First-principles data

- rhombohedral Be2BO2N [R3m]: DFT (PBE) unit-cell volume (hexagonal axes, Z = 6) 238.0 Å³
- Cs2NaInF6 [Fm-3m]: DFT (PBE) unit-cell volume 745.5 Å³, number of formula units Z 4
- trigonal Al4NAs2P [P3m1]: PET-MAD-S 1.6 (machine-learned potential) unit-cell volume (Z = 1) 151.5 Å³, volume per atom 18.94 Å³
- TaSnSSe3 [P3m1]: rev-vdW-DF2 unit-cell volume (6 atoms) 140.3 Å³
- orthorhombic TiTaAuB (titanium tantalum gold boride) [Cmcm]: DFT (r2SCAN) unit-cell volume 222.7 Å³, number of atoms in the cell 16
- cubic Ac2NiMnO6 (actinium nickel manganese oxide) [Fm-3m]: r²SCAN+U unit-cell volume (Z = 4) 484.4 Å³
- orthorhombic Rh3Co4Pt intermetallic [Pmm2]: DFT (PBEsol) unit-cell volume (Z = 1) 99.03 Å³
- orthorhombic DyPdGe2 (dysprosium palladium germanide) [Immm]: DFT (PBE) unit-cell volume 627.5 Å³, number of formula units Z 8